{"compound": "Nb2RhNiCu2Al2", "space_group": "P-4m2", "method": "DFT-PBEsol", "electron-phonon resistivity at 300 K [uOhm cm]": 65}
{"compound": "orthorhombic As1 Ga1 In4 Sb4", "space_group": "No. 44", "system": "under 1.5 GPa", "method": "DFT-r2SCAN", "minimum optical phonon frequency ω_min at the Γ point (imaginary modes negative) [1/cm]": 33.63}
{"compound": "KAuSeS", "space_group": "I4/m", "method": "MACE-MPA-0 (machine-learned potential)", "G_VRH [GPa]": 5.61, "Young's modulus E in the Hill approximation [GPa]": 15.32, "highest Γ-point phonon frequency of the simulation cell [1/cm]": 301.9, "mixing energy relative to KAuSe2 and KAuS2 in the P4/mbm structure [meV atom⁻¹]": -1.536, "VRH Poisson's ratio": 0.365}
{"compound": "monoclinic Hf3 S5 Se5 Ti2", "space_group": "No. 8", "system": "two-dimensional structure, thickness of 2 layers", "method": "r2SCAN+D3(BJ)", "cleavage energy [J/m2]": 0.4}